formula & space group & theory & ε$_1$ at 633 nm & imaginary dielectric function ε$_2$(633 nm) \\
\hline
Sr$_2$MgPt$_4$Sb$_3$ & P$\bar{4}$m2, tetragonal & DFT-r2SCAN & -2.0 & 10 \\
Y3Mg3Ag2 & P-62m & DFT-r2SCAN & -7.1 & 15 \\
LaPd2Al3 & Cmcm & DFT-r2SCAN & -0.30 & 19 \\
Zn$_3$In$_3$Ga$_8$ & Immm, orthorhombic & DFT-r2SCAN & -47 & 31 \\
SrCa$_5$Ag$_6$ & P2/m, monoclinic & DFT-r2SCAN & -6.6 & 12 \\
AlBC & P$\bar{6}$m2, hexagonal & DFT-r2SCAN & 14 & 22 \\
Mo$_3$CrB$_4$ & Amm2, orthorhombic & DFT-r2SCAN & -3.4 & 23 \\
Rh$_5$Zn$_6$ & Immm, orthorhombic & DFT-r2SCAN & -5.7 & 17 \\
ZnIn$_4$Ga$_3$ & C2/m, monoclinic & DFT-r2SCAN & -44 & 27 \\
BaLaPdSe$_3$ & Cmcm, orthorhombic & r2SCAN+rVV10 & 6.2 & 2.2 \\
GaHfSe & P4/nmm & DFT-r2SCAN & 6.2 & 11 \\
Ca2Cu3Si2 & C2/m & DFT-r2SCAN & -3.7 & 14 \\
BaIrO$_3$ & C2/c, monoclinic & DFT-r2SCAN & 5.6 & 3.1 \\
La$_2$Cu$_3$ & Cmce, orthorhombic & DFT-r2SCAN & -12 & 18 \\
Pd$_2$As & P$\bar{6}$2m, hexagonal & DFT-r2SCAN & -6.3 & 21 \\
Ba$_2$Ir$_2$In$_3$Sn & Cm, monoclinic & DFT-r2SCAN & -2.8 & 13 \\
ZrPd5Sn & P4/mmm & DFT-r2SCAN & 3.2 & 41 \\
Y$_6$SiAs$_2$Te$_3$ & C2/m, monoclinic & r2SCAN+rVV10 & 7.0 & 7.0 \\
Y$_2$Ni$_3$PtGa$_2$ & P3m1, trigonal & DFT-r2SCAN & -5.6 & 13 \\
YIrAl$_4$ & Cmcm, orthorhombic & DFT-r2SCAN & -4.1 & 21 \\
Mg3Ag2 & I4/mmm & DFT-r2SCAN & -21 & 23 \\
La2RhIrIn4 & Amm2 & DFT-r2SCAN & 5.5 & 20 \\
Pd2ZrIn & P63/mmc & DFT-r2SCAN & 14 & 12 \\
HfIr$_2$ & C2/m, monoclinic & DFT-r2SCAN & 7.2 & 23 \\